Calculated properties

monoclinic HfO2 [P2_1/c], pair made of hydrogen in an interstitial position and sulfur substituting for oxygen; HSE (remark: S_O–H_i(+7) is lower with its parts further apart; S_O–H_i(+7) may not be converged; a level of S_O–H_i may be missing); metastable transition level ε(7+/6+) measured from the VBM: 1.39 eV; metastable transition level ε(7+/6+) measured down from the CBM: 4.29 eV
ordered Hf0.5Zr0.5O2 [Pc], tantalum substituting for hafnium, ordered arrangement of the alloy atoms; HSE (remark: some electrons of Ta_Hf(-3) may be the host's own); metastable transition level ε(2−/3−) measured from the VBM: 5.06 eV; metastable transition level ε(2−/3−) measured down from the CBM: 0.53 eV
sinoite (Si2N2O), pair made of fluorine substituting for oxygen and boron substituting for silicon; HSE (remark: B_Si–F_O(-2) is lower with its parts further apart; the host may rearrange around B_Si–F_O(-2)); metastable transition level ε(1−/2−) measured from the VBM: 5.65 eV; metastable transition level ε(1−/2−) measured down from the CBM: 0.96 eV
diamond-cubic Ge [Fd-3m], pair made of fluorine in an interstitial position and substitutional boron; r²SCAN; metastable transition level ε(1−/2−) measured from the VBM: 0.22 eV
α-Al2O3 [R-3c], pair made of hydrogen in an interstitial position and carbon substituting for aluminum; PBE0 (remark: C_Al–H_i(-2) has rearranged away from the named sites); metastable transition level ε(1−/2−) measured from the VBM: 6.04 eV
m-ZrO2, carbon substituting for oxygen; PBE0 (remark: C_O(+6) may not be converged); metastable transition level ε(6+/5+) measured from the VBM: 3.40 eV
zinc-blende GaP [F-43m], interstitial H; HSE; metastable transition level ε(1+/0) measured from the VBM: 1.62 eV; metastable transition level ε(1+/0) measured down from the CBM: 0.61 eV; metastable transition level ε(0/1−) measured from the VBM: 0.96 eV; metastable transition level ε(0/1−) measured down from the CBM: 1.28 eV
4H-SiC [P6_3mc], pair made of oxygen in an interstitial position and phosphorus substituting for carbon; HSE (remark: P_C–O_i(+1) is lower with its parts further apart); metastable transition level ε(1+/0) measured from the VBM: 2.99 eV; metastable transition level ε(1+/0) measured down from the CBM: 0.15 eV
B3 AlAs, pair made of oxygen substituting for arsenic and oxygen substituting for arsenic; r²SCAN; metastable transition level ε(2+/1+) measured from the VBM: 0.44 eV
HfSiO4 [I41/amd], N on O's site; r²SCAN; metastable transition level ε(4+/3+) measured from the VBM: 0.28 eV; metastable transition level ε(3+/2+) measured from the VBM: -0.26 eV